DFT results

According to DFT (r2SCAN), La6MgFe2 (Immm) has a magnetic moment per formula unit of 0.39 μB.

At the DFT (r2SCAN) level, Sr5CuF12 (Cmm2) shows a magnetic moment of 0.00 μB per formula unit.

According to DFT (r2SCAN), ScIr2Sb (I4/mmm) has a M_tot of 0.00 μB per formula unit.

At the r2SCAN+rVV10 level, BaSiF6 (No. 166) shows a magnetic moment per formula unit of 0.00 μB.

At the r2SCAN+rVV10 level, RuNbO5 (No. 129) (remark: the magnetic order is undecided) shows a total magnetic moment of 0.90 μB/formula unit.

At the N12-SX level, Fe2BiNbO6 (No. 146) (remark: another spin order may be lower) shows a total magnetic moment per formula unit of 8.0 μB.

At the r2SCAN+rVV10 level, CHCl3 (Pnma) shows a magnetic moment of 0.00 μB per formula unit.

According to MS-B86bl, Fe3Ir4Cu (No. 123) (remark: not the ground state) has a magnetic moment of 6.45 μB/formula unit.

According to r2SCAN+D4, W6PoSe5S6 (No. 12) has a total magnetic moment per formula unit of 0.00 μB.

According to DFT (r2SCAN), BaSr2SbN (No. 194) has a magnetic moment of 0.00 μB/formula unit.

According to WC, L12-ordered NiPt3 (remark: not the ground state; doubtful) has a magnetic moment of 1.19 μB per formula unit.

According to r2SCAN+D3(BJ), TiRe3S6Te2 (No. 156) (remark: another spin order may be lower) has a magnetic moment of 0.97 μB/formula unit.

At the r2SCAN+rVV10 level, SrRuO3 (I4/mcm) shows a net moment per formula unit of 2.01 μB.

At the r2SCAN+U level, AgCo2O4 (No. 74) shows a net moment of 1.00 μB/formula unit.

At the r2SCAN+rVV10 level, Y2Zr3Ge4 (No. 62) shows a magnetic moment of 1.48 μB/formula unit.

At the DFT (r2SCAN) level, Na6OS2 (No. 189) shows a magnetic moment of 0.00 μB/formula unit.

At the hybrid DFT (HSE06) level, YInO3 (Ibca) shows a net magnetisation per formula unit of 0.00 μ_B.

At the r2SCAN+rVV10 level, Zn3Al2Se6 (No. 146) shows a magnetic moment of 0.00 μB/formula unit.

At the DFT (r2SCAN) level, Pd5Ni (No. 123) shows a magnetic moment of 2.79 μB per formula unit.

According to DFT (r2SCAN), ScThN2 (R-3m) has a magnetic moment of 0.00 μB/formula unit.

At the r2SCAN+rVV10 level, Rb2USb2S6 (No. 12) shows a magnetic moment of 0.00 μB per formula unit.

At the r2SCAN+rVV10 level, α-ZnC2O4·2H2O shows a magnetic moment per formula unit of 0.00 μB.

At the r2SCAN+rVV10 level, ScGeSi (No. 63) shows a M_tot of 0.00 μB per formula unit.

At the DFT (LDA) level, MnLi5 (No. 65) (remark: not the ground state) shows a magnetic moment of 4.02 μB/formula unit.